Computed values

[optB88-vdW] hcp lead (No. 194): unit-cell volume (2 atoms) = 65.17 Å³
[MACE-MPA-0 (machine-learned potential)] ordered Zr₀.₇₅Hf₀.₂₅O₂ (No. 166): unit-cell volume (hexagonal axes, 36 atoms) = 406.8 Å³
[DFT (r2SCAN)] RuCu₄Ni₄ intermetallic (No. 139): unit-cell volume (Z = 2) = 204.9 Å³, volume per atom = 11.38 Å³
[DFT (r2SCAN)] nickel chromium sulfide (Ni₂CrS₄) (No. 12): unit-cell volume (14 atoms) = 216.7 Å³
[DFT (LDA)] hexagonal niobium diboride: unit-cell volume = 26.62 Å³, number of formula units Z = 1
[DFT (PBE)] rock-salt titanium carbide (No. 225): unit-cell volume (Z = 4) = 81.34 Å³, volume per atom = 10.17 Å³
[r2SCAN+rVV10] cesium rubidium yttrium chloride (Cs₂RbYCl₆) (No. 225): unit-cell volume = 1446 Å³, number of atoms in the cell = 40, volume per atom = 36.16 Å³
[r2SCAN+rVV10] ZrVTe4 (P-1): unit-cell volume = 1361 Å³, number of formula units Z = 8, volume per atom = 28.36 Å³
[hybrid DFT (HSE06)] ZrRuOsAl (F-43m): unit-cell volume (16 atoms) = 244.8 Å³, volume per atom = 15.30 Å³
[DFT (LDA)] ZnScSe2 (R-3m): unit-cell volume (hexagonal axes, 12 atoms) = 228.2 Å³
[DFT (r2SCAN)] BeH₅B (No. 5): unit-cell volume = 241.9 Å³, number of formula units Z = 4
[DFT (r2SCAN)] ordered In₀.₂₅Al₀.₇₅As (No. 156): unit-cell volume (8 atoms) = 193.6 Å³